Calculated properties

SrNi4Si (space group C2/m) by r2SCAN -> volume of the unit cell (Z = 4) 369.4 Å³
TiN (space group Pm-3m) by PBEsol -> unit cell volume (Z = 3) 68.28 Å³
FeTa2S6 (space group C2/m) by r²SCAN+U+rVV10 -> unit-cell volume (18 atoms) 362.9 Å³
BaSr3S4 (space group P4/mmm) by r2SCAN -> conventional cell volume 232.8 Å³, number of formula units Z 1, volume per atom 29.10 Å³
Tl (space group P63/mmc) by MS2 -> unit-cell volume 56.96 Å³, number of atoms in the cell 2
La3Ag11 (space group Immm) by r2SCAN -> unit cell volume 619.6 Å³, number of atoms in the cell 28, volume per atom 22.13 Å³
La2PAs (space group P4/mmm) by PBEsol -> volume of the conventional unit cell 110.4 Å³, number of formula units Z 1, volume per atom 27.61 Å³
In2Al4AsPSb4 (space group P3m1) by PBE -> volume of the conventional unit cell (12 atoms) 352.0 Å³
AgScSeTe (space group R3m) by PET-OMat-S+D3(BJ) (machine-learned potential) -> unit cell volume (hexagonal axes, Z = 3) 293.5 Å³
Na3PO4 (space group P-42_1c) by r2SCAN -> cell volume (16 atoms) 191.5 Å³
MgAl2Se2S2 (space group P-4) by r2SCAN -> conventional cell volume 332.0 Å³, number of formula units Z 2
Hf2VCN2 (space group Imm2) by PET-OMat-S (machine-learned potential) (remark: not the ground state) -> volume of the conventional unit cell (Z = 2) 133.1 Å³
CaMg5AlGa (space group C2/c) by r2SCAN -> volume of the unit cell (Z = 4) 750.4 Å³, volume per atom 23.45 Å³
Mg3AuGa3Ge2 (space group P-62m) by MACE-MPA-0 (machine-learned potential) -> cell volume V (9 atoms) 169.8 Å³
Bi2MgInO6 (space group R3) by r2SCAN -> volume of the unit cell (hexagonal axes) 405.0 Å³, number of formula units Z 3
CuMgI3 (space group R-3m) by r²SCAN+rVV10 -> volume of the unit cell (hexagonal axes, Z = 6) 930.9 Å³
ThSnSe (space group I4/mmm) by PBEsol -> conventional cell volume (Z = 4) 307.0 Å³
fluorite CdF2 (space group Fm-3m) by PBE -> unit-cell volume (Z = 4) 165.6 Å³
HgIn4Sb4S (space group R3m) by HSE06 -> cell volume V (hexagonal axes) 1004 Å³, number of formula units Z 3
ZrFeSn2 (space group Pmma) by r2SCAN -> volume of the conventional unit cell (Z = 20) 1622 Å³
Janus SnSSe by PBE+D3(BJ) -> unit cell volume (Z = 1) 72.11 Å³, volume per atom 24.04 Å³
YTi31C32 (space group Pm-3m) by r2SCAN -> conventional cell volume 659.2 Å³, number of formula units Z 1
La2YRhPd2Sn3 (space group Amm2) by r2SCAN -> cell volume 413.8 Å³, number of formula units Z 2, volume per atom 22.99 Å³
VCr (space group Pm-3m) by PBEsol -> unit cell volume 23.81 Å³, number of atoms in the cell 2, volume per atom 11.91 Å³